First-principles data

Q: What does r²SCAN give for LaAu₇Zn₅ [#44]?
A: The volume of the unit cell (Z = 2) is 454.2 Å³ and the volume per atom is 17.47 Å³.

Q: What does PET-OMAD-S (machine-learned potential) give for Rh₅Pt [#123]?
A: The volume of the unit cell is 82.38 Å³, the number of formula units Z is 1 and the volume per atom is 13.73 Å³.

Task: estimate the GFN1-xTB (tight binding) result for CSi₇ [#6].
Answer: volume of the unit cell (Z = 1) 151.4 Å³

Q: What does r2SCAN+rVV10 give for Y₂CuTe₃I [#156]?
A: The volume of the unit cell (Z = 1) is 222.1 Å³ and the volume per atom is 31.73 Å³.

Task: estimate the r2SCAN0 result for B4N3P [Amm2].
Answer: volume of the unit cell (16 atoms) 115.6 Å³

Task: estimate the PBEsol result for Na₃LiPtO₄ [#8].
Answer: volume of the unit cell 229.3 Å³, number of atoms in the cell 18 and volume per atom 12.74 Å³

Task: estimate the LDA result for LiIrAl₂ [#225].
Answer: volume of the unit cell (Z = 4) 210.9 Å³ and volume per atom 13.18 Å³

Q: What does PBEsol give for ordered Al₀.₅Ga₀.₅N [#31]?
A: The volume of the unit cell (8 atoms) is 87.33 Å³.

Task: estimate the r2SCAN+rVV10 result for NaYbS₂ [#166].
Answer: volume of the unit cell (hexagonal axes) 259.2 Å³ and number of formula units Z 3

Task: estimate the PBEsol result for La₂Se₃ [#167].
Answer: volume of the unit cell (hexagonal axes) 970.1 Å³ and number of atoms in the cell 30

Task: estimate the HSE06 result for KTaN₂ [#227].
Answer: volume of the unit cell (32 atoms) 689.3 Å³

Q: What does r²SCAN give for HfZr2Ni4Sb4 [P-42m]?
A: The volume of the unit cell is 221.0 Å³, the number of atoms in the cell is 11 and the volume per atom is 20.09 Å³.

Q: What does r²SCAN give for BaPbSr₂Hf₄O₁₂ [#139]?
A: The volume of the unit cell (40 atoms) is 560.8 Å³ and the volume per atom is 14.02 Å³.

Q: What does SevenNet-l3i5 (machine-learned potential) give for Pt₁₂PdAu₂ [#12]?
A: The volume of the unit cell is 480.0 Å³ and the number of formula units Z is 2.

Q: What does r²SCAN give for Ca₃NbN₃ [#63]?
A: The volume of the unit cell is 477.7 Å³, the number of formula units Z is 4 and the volume per atom is 17.06 Å³.

Task: estimate the mBEEF result for LiSbO₃ [#167].
Answer: volume of the unit cell (hexagonal axes, Z = 6) 308.8 Å³

Task: estimate the PBEsol result for InGa₂P₂Sb [#8] (remark: doubtful: it relaxed to a cell whose proportions differ from the given one's by over 8%).
Answer: volume of the unit cell (Z = 2) 292.1 Å³

Q: What does MACE-MPA-0 (machine-learned potential) give for MgAuPdZn [#216]?
A: The volume of the unit cell is 256.9 Å³ and the number of atoms in the cell is 16.

Q: What does MACE-MPA-0 (machine-learned potential) give for MoP₂ [#12]?
A: The volume of the unit cell is 177.7 Å³, the number of formula units Z is 4 and the volume per atom is 14.81 Å³.

Q: What does MACE-MPA-0 (machine-learned potential) give for Sr2Ca2Mg2SbAsP2 [Cm]?
A: The volume of the unit cell is 534.7 Å³, the number of formula units Z is 2 and the volume per atom is 26.74 Å³.

Task: estimate the mBEEF result for rutile IrO₂.
Answer: volume of the unit cell (6 atoms) 63.29 Å³ and volume per atom 10.55 Å³

Q: What does r²SCAN give for alpha-LiGaO₂?
A: The volume of the unit cell (hexagonal axes, Z = 3) is 105.5 Å³ and the volume per atom is 8.790 Å³.

Q: What does HSE06 give for Cu₂TaNbO₆ [#12]?
A: The volume of the unit cell is 564.2 Å³, the number of formula units Z is 4 and the volume per atom is 14.10 Å³.

Q: What does r²SCAN give for Cu₂HfO₃ [#15]?
A: The volume of the unit cell is 622.1 Å³ and the number of atoms in the cell is 48.